Calculated properties

Within PET-MAD-S 1.6 (machine-learned potential), NaAgSe (P6$_3$/mmc) is found to have a shear modulus (Hill average) of 12.70 GPa, a Young's modulus (Hill average) of 33.89 GPa, an elastic constant C11 of 83.71 GPa, an elastic constant C12 of 57.06 GPa, an elastic constant C13 of 17.32 GPa and an elastic constant C33 of 28.00 GPa.
Nb$_{11}$Cr (Cmmm) was studied in PET-OMat-S (machine-learned potential), where its shear modulus (Hill average) equals 14.60 GPa, its Young's modulus (Hill average) equals 42.60 GPa, its Poisson's ratio (Hill average) equals 0.459, its longitudinal speed of sound in a polycrystal equals 4.797 km/s, its transverse speed of sound in a polycrystal equals 1.321 km/s and its elastic Debye temperature equals 172.0 K.